compound	symmetry	method	result
Ta4WNb	P4/mmm	DFT (r2SCAN)	volume of the unit cell 105.7 Å³; number of formula units Z 1
SnCdAg4	Amm2	DFT (r2SCAN)	volume of the unit cell 226.7 Å³; number of formula units Z 2
perovskite RhLaO3	-	DFT (r2SCAN)	volume of the unit cell (20 atoms) 250.8 Å³
Cd3HgO4	Pm-3m	HSEsol	volume of the unit cell 103.4 Å³; number of atoms in the cell 8
Ti2ZrBa3O9	P4/mmm	DFT-PBE	volume of the unit cell (Z = 1) 209.3 Å³; volume per atom 13.95 Å³
GaPd2Pt	P4/mmm	DFT (r2SCAN)	volume of the unit cell (4 atoms) 58.96 Å³; volume per atom 14.74 Å³
L12-ordered PtFe3	-	DFT-PBEsol	volume of the unit cell (Z = 1) 49.74 Å³
NbGaSr2O6	Fm-3m	N12	volume of the unit cell (Z = 4) 483.1 Å³
MoW2Ta	F-43m	DFT-PBEsol	volume of the unit cell (Z = 4) 255.6 Å³
Cd3Se2Te	P63mc	DFT-PBEsol	volume of the unit cell 358.9 Å³; number of formula units Z 2
Mg2Pb	Fm-3m	LAK	volume of the unit cell 333.5 Å³; number of formula units Z 4
K2CdGeSe4	I-42m	DFT-PBEsol	volume of the unit cell (Z = 2) 427.7 Å³